| compound | space group | method | remark | bulk modulus [GPa] |
|---|---|---|---|---|
| Pt2ZrY | P4/mmm | PBEsol | - | 136 |
| Al8Ti3Y | R3m | PBEsol | - | 106 |
| Ga2Fe2LaB | P4/mmm | r2SCAN | - | 105 |
| SrGaB2S3O3 | P1 | SevenNet-0 (machine-learned potential) | doubtful: it relaxed to a cell whose proportions differ from the given one's by over 8% | 54 |
| InAuNi2 | P4/mmm | r2SCAN | - | 164 |
| AgFeCaP | P4/nmm | r2SCAN | - | 63 |
| AlCu2BSe4 | I-4 | r2SCAN | - | 83 |
| SnSc2 | P4/nmm | r2SCAN | - | 72 |
| PdTa2 | P4/nmm | rVV10 | - | 195 |
| SnCo2Sc | P4/mmm | MACE-MPA-0 (machine-learned potential) | - | 118 |
| Li2La2Ge3 | Cmcm | r2SCAN | - | 62 |
| Zn4TiSc5 | P4/mmm | r2SCAN | - | 79 |
| Bi2TiY6 | P-62m | r²SCAN+rVV10 | - | 56 |
| Cu2La2Se5 | P4_2/m | MACE-MPA-0 (machine-learned potential) | - | 56 |
| GaZnAg2Cu | Imm2 | r2SCAN | - | 103 |
| Ca2Pd4As3 | I-4m2 | r2SCAN | - | 98 |